First-principles data

| crystal | space group | case | functional | frequency at which the normalised accumulated lattice thermal conductivity for 100 nm crystallites reaches 50% [cm⁻¹] | frequency at which the normalised accumulated lattice thermal conductivity for 100 nm crystallites reaches 90% [cm⁻¹] |
|---|---|---|---|---|---|
| bismuth selenide (Bi₂Se₃) | P2₁/m, no. 11 | 300 K | r²SCAN+rVV10 | 29 | 108 |
| cubic ytterbium pyrogermanate | - | 300 K | r2SCAN | 86 | 276 |
| cadmium oxide (CdO) | P3m1, no. 156 | 300 K | r2SCAN | 66 | 155 |
| SrAsO₃ | P1, no. 1 | 300 K | r2SCAN | 44 | 188 |
| STAS (Sr₃Al₃TaSi₂O₁₄) | - | 600 K | r2SCAN | 72 | 477 |
| SbSiTe₃ | R3̄, no. 148 | 300 K | r²SCAN+rVV10 | 33 | 94 |
| CrSnMoO₆ | P4₂nm, no. 102 | 300 K | r²SCAN+U | 114 | 274 |
| BaSeS₂ | P4̄2₁m, no. 113 | 300 K | r²SCAN+rVV10 | 52 | 95 |
| BiAlO₃ | R3̄, no. 148 | 300 K | r²SCAN+rVV10 | 69 | 317 |
| magnesium germanium nitride (MgGeN₂) | Cm, no. 8 | 300 K | r2SCAN | 152 | 287 |
| GeAsS | Pnna, no. 52 | 600 K | r²SCAN+rVV10 | 46 | 105 |
| AgCuGa₂O₄ | P6̄m2, no. 187 | 600 K | r2SCAN | 116 | 292 |
| Pd₉Si₂ | Pnma, no. 62 | 300 K | r2SCAN | 43 | 124 |
| niobium(III) oxide (Nb₂O₃) | R3̄, no. 148 | 600 K | r2SCAN | 75 | 190 |
| 18H-SiC | P3m1 | at 300 K | r2SCAN | 299 | 460 |
| Ba₂YbIrO₆ | Fm3̄m, no. 225 | 300 K | r2SCAN | 118 | 218 |